{"formula": "B7P3As2Sb2", "sg": "R3m", "xc": "DFT (r2SCAN)", "cell volume V (hexagonal axes, Z = 3) [Å³]": 589.6}
{"formula": "Sr2Ir3Cu", "sg": "R-3m", "xc": "DFT (PBEsol)", "volume of the conventional unit cell (hexagonal axes) [Å³]": 329.1, "number of formula units Z": 3}